First-principles data

Li5PO (space group P4/mmm) by HSE06 → volume of the unit cell (7 atoms) 76.53 Å³, volume per atom 10.93 Å³
In2MgS4 (space group Pnma) by r²SCAN → volume of the unit cell (28 atoms) 630.8 Å³
C13H16N2O4 (space group P2_1) by r2SCAN+rVV10 → volume of the unit cell (70 atoms) 576.8 Å³
Sn3Rh5 (space group P6_3/mcm) by PBE → volume of the unit cell (Z = 2) 288.2 Å³
Cu4MgTh (space group F-43m) by r²SCAN → volume of the unit cell (Z = 4) 387.4 Å³, volume per atom 16.14 Å³
BeCdHgSe3 (space group P3m1) by PET-OMat-S (machine-learned potential) → volume of the unit cell (6 atoms) 154.7 Å³
GeBi2Te4 (space group R3m) by rVV10 → volume of the unit cell (hexagonal axes) 720.4 Å³, number of formula units Z 3
Sc3As2S (space group Immm) by r²SCAN → volume of the unit cell 235.1 Å³, number of atoms in the cell 12
Zr2La2Se7 (space group Fd-3m) by PBEsol → volume of the unit cell (88 atoms) 2430 Å³
rock-salt HgO (space group Fm-3m) by PET-OMat-S (machine-learned potential) → volume of the unit cell (Z = 4) 119.9 Å³
Ta2Ti2ZrN5 (space group R3m) by PBEsol → volume of the unit cell (hexagonal axes) 308.6 Å³, number of formula units Z 3
NbTaO5 (space group P2/m) by SevenNet-l3i5+D3(BJ) (machine-learned potential) → volume of the unit cell 197.9 Å³, number of atoms in the cell 14, volume per atom 14.14 Å³
Ni2Sn4Te (space group P-3m1) by r²SCAN → volume of the unit cell 327.5 Å³, number of atoms in the cell 14
Au3Mg2Y3 (space group P6_3/mcm) by r²SCAN → volume of the unit cell 370.9 Å³, number of atoms in the cell 16
PtTa (space group Pmma) by PET-OMat-S (machine-learned potential) → volume of the unit cell 66.01 Å³, number of formula units Z 2, volume per atom 16.50 Å³
Ni12Pd8W3Si6 (space group Fm-3m) by PBE → volume of the unit cell (116 atoms) 1537 Å³
Ni2Co3RuSi4 (space group Pmm2) by r²SCAN → volume of the unit cell (Z = 1) 118.5 Å³
MnHf3O (space group Pm-3m) by HSE06 → volume of the unit cell 85.72 Å³, number of formula units Z 1, volume per atom 17.14 Å³
AgAu2 (space group P6_3/mmc) by PBEsol → volume of the unit cell (Z = 2) 102.8 Å³
AuAg2Pd5 (space group Cmmm) by HSE06 → volume of the unit cell 253.8 Å³, number of atoms in the cell 16
Sn11AgPd11ScLa12 (space group Amm2) by r²SCAN → volume of the unit cell (144 atoms) 3504 Å³
rock-salt ZrN by PET-MAD (a learned potential that was trained on r2SCAN), at its own relaxed structure and not DFT's → volume of the unit cell 97.28 Å³, number of formula units Z 4, volume per atom 12.16 Å³
Sn2Cd2NAs3 (space group C2) by SOGGA → volume of the unit cell 382.3 Å³, number of formula units Z 2
ZnBaSb8 (space group P4/nmm) by PBEsol → volume of the unit cell (20 atoms) 575.0 Å³